Computed values

We ran r2SCAN meta-GGA on La₂RhSn₂ in C2/m, monoclinic and found that its unscreened Drude plasma energy is 2.38 eV, its smallest principal value of unscreened ħω_p is 1.54 eV, its lowest plasmon frequency is 12.88 eV, its αs (opaque sample) is 50 %, its daylight transmission at 10 nm thickness is 28 % and its hyperbolic spectral bandwidth Δ(ħω) is 0.00 eV.

We ran HSE06 hybrid DFT on Cs₂InCrBr₆ in Fm3̄m, cubic (remark: not the ground state) and found that its computed widest band gap in the vicinity of the Fermi level is 1.660 eV, its computed energy gap between occupied and unoccupied states is 1.660 eV and its largest local magnetic moment (spin contribution) is 3.091 Bohr magnetons.

When a Fᵢ center in zinc blende gallium(III) arsenide is calculated with DD-RSH-CAM, the (+/-) CTL above the VBM is 0.24 eV and the (+/-) CTL below the CBM is 1.29 eV.

When Bi2O3 in P-421c is calculated with r2SCAN meta-GGA, the effective mass of holes in the a–b plane is 4.9 m_0 and the hole effective mass along the c axis is 3.5 m_0.

When V₂Cr₂C₃ in C2/m, monoclinic is calculated with r2SCAN meta-GGA, the lightness in the CIE L*a*b* color space is 77, the colour parameter a* is 0.00, the b* (CIELAB color) is 2 and the CIELAB chroma is 2.

When a-(Nb₂O₅)₀.₄₂₉(TiO₂)₀.₂₇₁(HfO₂)₀.₁₈₆(ZrO₂)₀.₁₁₄ is calculated with r2SCAN with HSE06's shift (remark: a learned potential made the glass), the computed Eg (Tauc) is 4.223 eV and the refractive index (633 nm) is 2.226.

We ran r2SCAN+U and HSE06 on FeIn₂AlO₆ in R3, rhombohedral (remark: signs depend on the cell's orientation) and found that its e11 component of the piezoelectric stress tensor is 0.07 C m⁻², its e14 component of the piezoelectric stress tensor is -0.04 C m⁻², its e15 component of the piezoelectric stress tensor is -0.50 C m⁻², its e22 component of the piezoelectric stress tensor is -0.09 C m⁻², its e31 component of the piezoelectric stress tensor is -0.72 C m⁻² and its e33 component of the piezoelectric stress tensor is -2.18 C m⁻².

When Fe on Sr's site in Sr6SeS5 in C2/m (site 8j at 0.25 0.33 0.75, in the growth that favours it most) is calculated with r2SCAN+rVV10 with HSE06 band edges, the defect formation energy E^f for a mid-gap Fermi level is 1.47 eV.